First-principles data

- CaV2(PO4)3 [C2]: r2SCAN+U RMS atomic displacement (P, a axis, 298 K) 0.064 Å, root-mean-square displacement of phosphorus atoms along b at 298 K 0.064 Å, square root of the c-axis mean-square displacement (MSD) of P at 298 K 0.067 Å, RMS atomic displacement (O, a axis, 298 K) 0.103 Å, root-mean-square displacement of oxygen atoms along b at 298 K 0.104 Å, square root of the c-axis mean-square displacement (MSD) of O at 298 K 0.101 Å
- Sr$_3$AgBiO$_6$ [R$\bar{3}$c, #167]: r²SCAN square root of the c-axis mean-square displacement (MSD) of Ag at 298 K 0.073 Å, 298 K rms displacement ⟨u_⊥c²⟩^(1/2) of silver atoms 0.174 Å, square root of the c-axis mean-square displacement (MSD) of Sr at 298 K 0.085 Å, 298 K rms displacement ⟨u_⊥c²⟩^(1/2) of strontium atoms 0.089 Å, square root of the c-axis mean-square displacement (MSD) of Bi at 298 K 0.063 Å, 298 K rms displacement ⟨u_⊥c²⟩^(1/2) of bismuth atoms 0.067 Å
- MgFe$_2$O$_5$ [Cmcm, #63]: r2SCAN+U RMS atomic displacement (O, a axis, 298 K) 0.101 Å, root-mean-square displacement of oxygen atoms along b at 298 K 0.074 Å, square root of the c-axis mean-square displacement (MSD) of O at 298 K 0.078 Å
- Ca$_3$AlP$_3$ [Cmce, #64]: r²SCAN RMS atomic displacement (P, a axis, 298 K) 0.093 Å, root-mean-square displacement of phosphorus atoms along b at 298 K 0.104 Å, square root of the c-axis mean-square displacement (MSD) of P at 298 K 0.093 Å